Calculated properties

## Ba$_{4}$Te$_{3}$ (R$\bar{3}$m)
r²SCAN+rVV10 results
layer strain upon isolation from the bulk: -1.0 %
center-to-center distance between adjacent layers in the bulk: 16.22 Å
minimum interlayer atom–atom distance: 4.92 Å